First-principles data

| compound | symmetry | case | functional | remark | result |
|---|---|---|---|---|---|
| amorphous Si73Al27 oxide | - | - | r2SCAN+rVV10 | a learned potential made the glass | mass density 2.392 g cm⁻³; elastic modulus (E) 75.874 GPa; average coordination number of the cations 4.023; mean bond length 1.658 Å; formation energy per atom -2.997 eV per atom |
| rhombohedral CN$_3$Zr$_6$ | R3, No. 146 | - | r2SCAN | - | DOS at the Fermi level 0.61 per eV per atom |
| Sc6As3PS2 | C2/m | - | r2SCAN | - | main component V$_{zz}$ of the EFG tensor at P -0.33 ×10²¹ V/m²; (V$_{xx}$ − V$_{yy}$)/V$_{zz}$ at the P site 0.80; main component V$_{zz}$ of the EFG tensor at S -0.71 ×10²¹ V/m²; (V$_{xx}$ − V$_{yy}$)/V$_{zz}$ at the S site 0.45; modulus of the sulfur nuclear quadrupole coupling e²Qq/h 1.19 MHz; highest NQR transition frequency for S 0.613 MHz |
| La4SiTeSe2 | P2/m | - | r2SCAN+rVV10 | - | calculated bandgap 0.00 eV |
| Ca2SnO4 | Imma | Pm on Ca's site, site 4e at 0 0.25 0.61 | HSE06 | 4f levels left out | charge-state transition level (0/+1) referenced to the VBM 3.68 eV; donor ionization energy (0/+1) 0.06 eV |
| RuPdGaAl | Pmmm | - | r2SCAN | - | V/N 13.7 Å3/atom |
| tetragonal Mn$_{11}$Pd$_{21}$ | P4/mmm, No. 123 | temp. 300 K | r2SCAN | metallic, and in good metals electrons carry most of the heat; the lattice part leaves out scattering by electrons, so may be too high | κ$_{lat}$ (a axis) 3.8 W m-1 K-1; κ$_{ph}$ ∥ b 3.8 W m-1 K-1; κ$_{ph}$ ∥ c 4.7 W m-1 K-1 |
| molysite (FeCl3) | R-3 | - | rVV10 | not the ground state | Voigt–Reuss–Hill shear modulus 10.40 GPa; E$_{VRH}$ 26.59 GPa; C11 48.25 GPa; C12 18.28 GPa; C13 6.65 GPa; C33 29.66 GPa |
| hexagonal CuLaMg$_4$ | P-62m, No. 189 | - | r2SCAN | - | absorption cross section per particle volume (C$_{abs}$/V) for a small sphere immersed in water, 400 to 700 nm 22 μm²/μm³; absorption cross section per particle volume (C$_{abs}$/V) for a small sphere immersed in water, 700 to 1350 nm 4.5 μm²/μm³ |
| NiTaO4 | I41md | - | r2SCAN | - | modulus of elasticity in shear 95 GPa; elastic modulus (E) 246 GPa |
| hexagonal AsHf$_6$MnP | P-6, No. 174 | non-spin-polarized | HSE06 | doubtful: it includes the strain energy of another functional's geometry | energy relative to the FM-initialized state 683.6 meV per Mn atom |
| Cs2KYCl6 | Fm-3m | on the lattice of Cs2KScCl6 | RS-DDH | - | calculated bandgap 8.48 eV |